TlAg2InSe4 (space group I-4) / r2SCAN+rVV10 / DOS(E_F) 0.003 per eV per atom
CoRh2Pt6 (space group Fmmm, no. 69) / r2SCAN / DOS(E_F) 0.96 per eV per atom
TaV2Rh (space group P42/mmc) / r2SCAN / DOS(E_F) 0.57 per eV per atom
SrMg2CoH8 (space group P-3m1) / r2SCAN / DOS(E_F) 0.13 per eV per atom
La5GeTe4 (space group I4/m, no. 87) / r2SCAN+rVV10 / DOS(E_F) 0.53 per eV per atom
La2Ir3PdGe4 (space group P-4m2) / r2SCAN / DOS(E_F) 0.61 per eV per atom
SrZnAs2 (space group I4/mmm, no. 139) / r2SCAN / DOS(E_F) 0.18 per eV per atom
TlAgUTe3 (space group Cmcm) / r2SCAN+rVV10 / DOS(E_F) 0.38 per eV per atom
ScFe2Pt9 (space group P4/mmm, no. 123) / r2SCAN / DOS(E_F) 0.66 per eV per atom
Sc6Ni2Ge (space group Immm, no. 71) / r2SCAN / DOS(E_F) 0.62 per eV per atom
ScRh2Al (space group Fm-3m, no. 225) / r2SCAN / DOS(E_F) 0.12 per eV per atom
YMgPt4Ga2 (space group R-3m, no. 166) / r2SCAN / DOS(E_F) 0.42 per eV per atom
Sc4CTe2S (space group P2/m) / r2SCAN / DOS(E_F) 0.39 per eV per atom
Rh3IrGa4 (space group P4/mmm, no. 123) / r2SCAN / DOS(E_F) 0.37 per eV per atom
Ca2Rh5ZnB2 (space group P4/mbm, no. 127) / r2SCAN / DOS(E_F) 0.33 per eV per atom
antiperovskite Sr3SnO (space group Pm-3m, no. 221) / r2SCAN+rVV10 / DOS(E_F) 0.003 per eV per atom
Ce2Ir3Si5 (space group Ibam, no. 72) / r2SCAN / DOS(E_F) 0.57 per eV per atom
YFe2BC (space group Cmcm, no. 63) / r2SCAN / DOS(E_F) 0.29 per eV per atom
DyNiC2 (space group Amm2) / r2SCAN / DOS(E_F) 0.27 per eV per atom
HfPd6Pt5 (space group Immm, no. 71) / r2SCAN / DOS(E_F) 1.10 per eV per atom
Mg4In2Ga (space group Immm, no. 71) / r2SCAN / DOS(E_F) 0.27 per eV per atom
CeThPt6 (space group P4/mmm, no. 123) / r2SCAN / DOS(E_F) 0.63 per eV per atom
CaYRu2Si2 (space group P4mm, no. 99) / r2SCAN / DOS(E_F) 0.53 per eV per atom
Zn5Ga6 (space group C2/m, no. 12) / r2SCAN / DOS(E_F) 0.24 per eV per atom